La3YNi14 (R3m); DFT-PBEsol (remark: another spin order may be lower); magnetic moment per formula unit 1.93 μB
WTi3O8 (Immm); DFT (r2SCAN) (remark: another spin order may be lower); magnetic moment per formula unit 1.98 μB
Sc6MoSb2 (P-62m); DFT (r2SCAN); magnetic moment per formula unit 0.00 μB
PdNi2Ga (P4/mmm); DFT (r2SCAN); magnetic moment per formula unit 0.93 μB
K2SiTe3 (P21/m); r²SCAN+rVV10; magnetic moment per formula unit 0.00 μB
As2S15 (C2/c); r²SCAN+rVV10; magnetic moment per formula unit 0.00 μB
BaTa2Nb2O6 (P4/mmm); DFT (r2SCAN); magnetic moment per formula unit 0.00 μB
PoO2 (Fm-3m); r²SCAN+rVV10; magnetic moment per formula unit 0.00 μB
BaSr(O2)2 (P21/m); r²SCAN+rVV10; magnetic moment per formula unit 0.00 μB
HfTaCN (R-3m); DFT (r2SCAN); magnetic moment per formula unit 0.00 μB
FePtNi4 (C2/m); DFT-PBEsol; magnetic moment per formula unit 5.63 μB
CuN2I2 (C2/m); DFT (r2SCAN); magnetic moment per formula unit 0.00 μB